Computed values

PbSn3Nb4O12F4 (space group P-1) by r²SCAN+rVV10 -> volume of the conventional unit cell 666.7 Å³, number of formula units Z 2, volume per atom 13.89 Å³
Pt3Au2Cu4 (space group C2/m) by EAM (force field) -> unit cell volume (18 atoms) 244.6 Å³, volume per atom 13.59 Å³
NaC2S2 (space group C2/m) by DFT-r2SCAN -> volume of the conventional unit cell 403.2 Å³, number of formula units Z 4
Ba3MgMn2O6 (space group C2) by DFT-r2SCAN -> cell volume V (24 atoms) 409.9 Å³, volume per atom 17.08 Å³
CsKTeCl6 (space group F-43m) by DFT-PBE -> unit cell volume 1178 Å³, number of atoms in the cell 36
VW (space group Cmmm) by DFT-r2SCAN -> unit-cell volume 173.8 Å³, number of formula units Z 6
Li3In (space group Fm-3m) by PET-MAD-S 1.6 (machine-learned potential) -> unit cell volume 293.4 Å³, number of formula units Z 4
SrRh2P2 (space group P3_221) by DFT-PBEsol -> cell volume 270.6 Å³, number of atoms in the cell 15
PdInSb (space group Cmce) by DFT-r2SCAN -> cell volume V 524.6 Å³, number of atoms in the cell 24, volume per atom 21.86 Å³
MnCo3 (space group P4/mmm) by MEAM (force field) -> unit cell volume 44.76 Å³, number of formula units Z 1
LiZr4S7 (space group R3m) by r²SCAN+rVV10 -> conventional cell volume (hexagonal axes, 36 atoms) 728.6 Å³
B2SbP (space group P-4m2) by DFT-PBE -> volume of the unit cell 59.08 Å³, number of atoms in the cell 4, volume per atom 14.77 Å³